First-principles data

Task: estimate the r2SCAN with HSE06 band edges result for magnesium substituting for scandium (Mg_Sc) in La2ScAlO6 (space group P21/c).
Answer: (-1/0) thermodynamic transition level above the valence band edge 0.72 eV and (-1/0) thermodynamic transition level below the conduction band edge 5.19 eV

Q: What does r2SCAN+rVV10 with HSE06 band edges give for N on Se's site in Mg3Te2Se (space group Cc) (in the growth that favours it most) (remark: further charges may be stable)?
A: The formation energy (charge 0, Fermi level at VBM) is 2.10 eV and the formation energy (charge -1, Fermi level at VBM) is 2.77 eV.

Q: What does r2SCAN with HSE06 band edges give for Hf vacancy in Cu2HfTe2S (space group C2/m) (in the growth that favours it most) (remark: further charges may be stable)?
A: The formation energy (charge -2, Fermi level at VBM) is 2.54 eV, the formation energy (charge -3, Fermi level at VBM) is 3.08 eV and the formation energy (charge -4, Fermi level at VBM) is 4.13 eV.

Task: estimate the r2SCAN result for Pt5Al3 (space group Cmmm).
Answer: 44 component of the elastic stiffness tensor in Voigt notation 117 GPa, 55 component of the elastic stiffness tensor in Voigt notation 64.6 GPa and 66 component of the elastic stiffness tensor in Voigt notation 112 GPa

Task: estimate the r2SCAN result for Sc2Mn12Si7 (space group P-6).
Answer: heat of formation -0.40 eV/atom

Task: estimate the r2SCAN result for a fluorine interstitial (F_i) in a-Y2O3 (mean over sites) (remark: the same calculation in HSE06 failed its lab check; a learned potential made the glass).
Answer: (-1/0) thermodynamic transition level above the valence band edge 0.29 eV

Q: What does r2SCAN give for Ba3Ga2Al2 (space group Immm)?
A: The incompressibility K is 27.0 GPa.

Task: estimate the HSE06 result for Fe3Pt3Sb2As (space group P-6) (on the lattice of Fe3Ni3Sb2As).
Answer: DOS near E_F (about ±0.2 eV) 0.287 states/eV per atom, DOS spin polarization near E_F -3.00 % and max. atomic spin moment m_s 2.971 μB

Task: estimate the r2SCAN result for Si substituting for As in La4Ge2As (space group I-42d) (1 in 4).
Answer: DOS near E_F (about ±0.4 eV) 0.672 states/eV per atom

Q: What does r2SCAN+rVV10 give for BaAl2Se4 (space group Cccm) (at 300 K)?
A: The median mean free path (MFP) of heat-conducting phonons is 20 nm, the median group speed of heat-conducting phonon modes is 1.8 km/s and the median heat-carrier lifetime is 12 ps.

Q: What does r2SCAN give for the (211) surface of Sr5Bi2O2 (space group P4/mmm)?
A: The E_surf is 0.68 J/m^2.

Q: What does r2SCAN with HSE06 band edges give for lithium substituting for magnesium (Li_Mg) in dolomite CaMg(CO3)2 (space group R-3) (in the growth that favours it most) (remark: further charges may be stable)?
A: The formation energy (charge 0, Fermi level at VBM) is 1.21 eV and the formation energy (charge -1, Fermi level at VBM) is 3.09 eV.

Task: estimate the HSE06 with r2SCAN's spin-orbit shift result for 1L-GaSe/1L-SiH.
Answer: calculated bandgap of SiH 2.91 eV and calculated bandgap of GaSe 2.98 eV

Task: estimate the r2SCAN+rVV10 result for C8H8CuN14O4 (space group P21/c).
Answer: atomic volume 10.2 Å3/atom

Q: What does r2SCAN give for K2CaTa2O7 (space group I4/mmm)?
A: The heat of formation is -2.97 eV/atom.

Q: What does r2SCAN+rVV10 give for K3Er3ZrSe8 (space group R-3m)?
A: The average electron effective mass is 0.85 m₀.

Q: What does r2SCAN give for ZrFe4Zn (space group F-43m)?
A: The d ln M/d ln V is 1.22.

Q: What does PET-OMAD-S (machine-learned potential) give for Hf2InN (space group R3m) (remark: without LO-TO splitting)?
A: The ω_max(Γ) is 502 cm-1.

Q: What does r2SCAN+rVV10 give for Fr2PtPo2 (space group Immm)?
A: The splitting of the top two valence bands is 0.29 eV.

Task: estimate the r2SCAN+U result for ZnNi9O10 (space group P-1) (at 300 K).
Answer: median mean free path (MFP) of heat-conducting phonons 94 nm, median group speed of heat-conducting phonon modes 3.6 km/s and median heat-carrier lifetime 21 ps

Task: estimate the r2SCAN+rVV10 result for K2TlAs (space group Pbcm).
Answer: solar absorptance at zero transmittance 67 %, T_vis of a 10 nm film 43 %, width of the hyperbolic frequency range 0.00 eV and average interband ε₂ between 800 and 2500 nm 5.6

Q: What does r2SCAN give for Ir2Al8Ge (space group C2/m)?
A: The number of interstitial electrons per formula unit is 0.53.

Q: What does r2SCAN give for La2PdAg (space group Amm2)?
A: The distance between the nearest palladium and silver atoms is 3.01 Å, the distance between the nearest lanthanum and silver atoms is 3.15 Å and the distance between the nearest lanthanum and palladium atoms is 3.17 Å.

Q: What does r2SCAN+rVV10 give for PtTe2(0001)/Mg3BN3(10-10)?
A: The shortest interfacial contact distance is 2.15 Å and the interface dipole (ID) is 1.06 eV.